Computed values

CuCo3(PO4)4 (Pm) was studied in r²SCAN+U, where its mean on site force constant (Cu) equals 350 N/m, its mean on site force constant (Co) equals 273 N/m, its mean on site force constant (P) equals 903 N/m and its mean on site force constant (O) equals 338 N/m.